DFT results

With PBEsol, we obtain for YNbO$_{4}$ [P2/c] a unit cell volume of 144.2 Å³, a number of formula units Z of 2 and a volume per atom of 12.01 Å³. With optB88-vdW, we obtain for Nb$_{3}$Ru [Fm$\bar{3}$m] a unit cell volume (Z = 4) of 267.7 Å³ and a volume per atom of 16.73 Å³.